Calculated properties

Calculations on Cd substituting for Mg (site 3 of 3) in orthorhombic Mg5In6Ga (Immm) (20% Cd doping) with DFT (r2SCAN) yield a density of states within about 0.4 eV of the Fermi level of 0.368 states/eV per atom.
Calculations on Cd substituting for Au (site 1 of 3) in orthorhombic Ni3Au5 (Cmmm) (1 of 20 replaced) with GAM yield a density of states within about 0.4 eV of the Fermi level of 1.366 states/eV per atom, a spin polarisation near the Fermi level of -13.10 %, a net spin moment of the cell of 0.886 μB and a largest spin moment on one atom of 0.150 μB.
With DFT (r2SCAN), we obtain for monoclinic Fe2PdPtTe8 (C2/m) (under biaxial strain of +2% in the (001) plane) (remark: doubtful: the cells may be in different spin or electronic states, so their differences needn't come from the stated change) a density of states within about 0.4 eV of the Fermi level of 0.562 states/eV per atom, a spin polarisation near the Fermi level of -9.82 %, a largest spin moment on one atom of 2.449 μB, an energy relative to the unstrained cell of 0.414 meV/atom and a mean in-plane stress, positive in tension of 0.880 GPa.
Calculations on neutral interstitial O in tetragonal Y2ZrN3 (I4/mmm) (30-atom simulation cell) with optB88-vdW yield a density of states within about 0.4 eV of the Fermi level of 0.143 states/eV per atom.
Calculations on Cd substituting for Cu (next to 8 Au and 4 Zn) in monoclinic Au4Cu3Zn (C2/m) (1 of 12 replaced) with DFT (PBEsol) yield a density of states within about 0.4 eV of the Fermi level of 0.306 states/eV per atom.
Calculations on Mo3GaC2 (P63/mmc) (on the lattice of V3GaC2) with DFT (PBEsol) yield a density of states within about 0.4 eV of the Fermi level of 0.621 states/eV per atom.
Calculations on orthorhombic LuRu2GeSi (Fmm2) with HISS+SOC yield a density of states within about 0.4 eV of the Fermi level of 0.309 states/eV per atom.
Calculations on a neutral Sb vacancy in tetragonal Sr2PtNSb (P4/mmm) (30-atom simulation cell) with DFT (LDA) yield a density of states within about 0.4 eV of the Fermi level of 0.298 states/eV per atom.
With vdW-DF2, we obtain for tetragonal Hf2Cu2Ga (P4/mbm) a density of states within about 0.4 eV of the Fermi level of 0.667 states/eV per atom.
Calculations on B substituting for Si (next to 6 Si) in rhombohedral GeSi7 (R-3m) (1 of 28 replaced) with DFT (LDA) yield a density of states within about 0.4 eV of the Fermi level of 0.471 states/eV per atom.
With r²SCAN+D3(BJ), we obtain for a neutral Te vacancy in trigonal HfSnS2Te2 (P-3m1) (24-atom simulation cell) a density of states within about 0.4 eV of the Fermi level of 0.301 states/eV per atom.
With DFT (LDA), we obtain for tetragonal CdTiAl2 (P4/mmm) a density of states within about 0.4 eV of the Fermi level of 0.398 states/eV per atom.